Calculated properties

ordered Mg0.875Cd0.125 in P-6m2 by OFR2 -> formation energy -0.03 eV/atom
RuTaO5 in P4/nmm by r²SCAN+rVV10 -> formation energy -1.78 eV/atom
SiSe2F5 in C2/m by r²SCAN+rVV10 -> formation energy -2.36 eV/atom
RuCoO3 in R3c by r²SCAN+U -> formation energy -1.21 eV/atom
Zn2AgMg4Sr in R-3m by r2SCAN -> formation energy -0.08 eV/atom
SnInTi4C2 in P-6m2 by r2SCAN -> formation energy -0.80 eV/atom
Mo2O5 (molybdenum pentoxide) in Pmmn by r²SCAN+U -> formation energy -1.92 eV/atom
Zn2PtSc in Fm-3m by r2SCAN -> formation energy -0.73 eV/atom
Nb2FeCoTe4 in P3m1 by r2SCAN -> formation energy -0.38 eV/atom
Sc2Mg2Se5 in C2/m by r²SCAN+rVV10 -> formation energy -1.74 eV/atom
Y2CaO2 in I4/mmm by r²SCAN+rVV10 -> formation energy -2.53 eV/atom
FeLaSrO4 in I4mm by r²SCAN+U -> formation energy -2.92 eV/atom
BiSc3S6 in P21/m by r2SCAN -> formation energy -1.71 eV/atom
Ni8ZnGe2 in Immm by r2SCAN -> formation energy -0.16 eV/atom
NpAgCl6 in C2/m by r²SCAN+rVV10 -> formation energy -1.57 eV/atom
Cd2K2TlRbO4 in P4mm, (2,2) superlattice by SCAN+rVV10 (remark: doubtful: it includes the strain energy of another functional's geometry) -> formation energy -1.09 eV/atom